Computed values

formula, symmetry, case, method, remark, result
ZnGeP2(110) contacted by TiN(100), -, -, r²SCAN+rVV10 with HSE06 band edges, this method failed a lab check: a barrier's change between two metals on one substrate, Schottky barrier Φ_n 1.44 eV; Schottky barrier Φ_p 0.42 eV
ClNaO2, "C2/c, no. 15", uniaxial strain ∥ [001]: -0.5%, r²SCAN+D3(BJ), -, volume per atom 14.2 Å^3/atom